Simulation summary

compound & symmetry & system & theory & remark & result \\
\hline
Sc₃YO₆ & P2₁/m & free carriers (electrons) & r²SCAN + SOC & - & maximum PF/τ at 300 K 4.6 ×10¹⁰ W/(m K² s); maximum PF/τ at 600 K 11 ×10¹⁰ W/(m K² s); maximum PF/τ at 900 K 17 ×10¹⁰ W/(m K² s) \\
SnZnSbAs & Cc & mobile holes (h⁺) & r²SCAN + SOC & The undoped crystal's own electrons and holes change the coefficient by 10 μV/K or more up to 10¹⁸ per cm³ at 300 K, up to 10¹⁹ at 600 K and up to 10¹⁹ at 900 K, and the second set's often at heavier doping and lower temperature too. Those values, of which some even have their sign reversed, hang on the gap, and on giving electrons and holes the same relaxation time. r2SCAN usually makes a gap too narrow. HSE06 gives these bands a gap of 0.45 eV & maximum PF/τ at 300 K 5.0 ×10¹⁰ W/(m K² s); maximum PF/τ at 600 K 19 ×10¹⁰ W/(m K² s); maximum PF/τ at 900 K 38 ×10¹⁰ W/(m K² s) \\
YAlGeO5 & Pbam & electrons & r²SCAN + SOC & - & maximum PF/τ at 300 K 2.8 ×10¹⁰ W/(m K² s); maximum PF/τ at 600 K 7.5 ×10¹⁰ W/(m K² s); maximum PF/τ at 900 K 13 ×10¹⁰ W/(m K² s) \\
Bi₃O₄F & P2/c & mobile holes (h⁺) & r²SCAN + SOC & - & maximum PF/τ at 300 K 6.9 ×10¹⁰ W/(m K² s); maximum PF/τ at 600 K 13 ×10¹⁰ W/(m K² s); maximum PF/τ at 900 K 17 ×10¹⁰ W/(m K² s) \\
anhydrite-type NaClO₄ & - & mobile holes (h⁺) & r²SCAN + SOC & The holes are so heavy that they may hop rather than move in bands, which the calculation assumes & maximum PF/τ at 300 K 21 ×10¹⁰ W/(m K² s); maximum PF/τ at 600 K 28 ×10¹⁰ W/(m K² s); maximum PF/τ at 900 K 29 ×10¹⁰ W/(m K² s) \\
YLiSiO₄ & P2₁/c & free carriers (electrons) & r²SCAN + SOC & - & maximum PF/τ at 300 K 3.2 ×10¹⁰ W/(m K² s); maximum PF/τ at 600 K 8.4 ×10¹⁰ W/(m K² s); maximum PF/τ at 900 K 13 ×10¹⁰ W/(m K² s) \\
Bi2S3 & C2/m & electrons & HSE06 + SOC & - & maximum PF/τ at 300 K 2.6 ×10¹⁰ W/(m K² s); maximum PF/τ at 600 K 7.4 ×10¹⁰ W/(m K² s); maximum PF/τ at 900 K 13 ×10¹⁰ W/(m K² s) \\
ZrZnBa₂S₅ & Cmc2₁ & mobile holes (h⁺) & r²SCAN + SOC & The undoped crystal's own electrons and holes change the coefficient by 10 μV/K or more up to 10¹⁸ per cm³ at 900 K, and the second set's often at heavier doping and lower temperature too. Those values hang on the gap, and on giving electrons and holes the same relaxation time. r2SCAN usually makes a gap too narrow. HSE06 gives these bands a gap of 1.78 eV & maximum PF/τ at 300 K 6.9 ×10¹⁰ W/(m K² s); maximum PF/τ at 900 K 21 ×10¹⁰ W/(m K² s) \\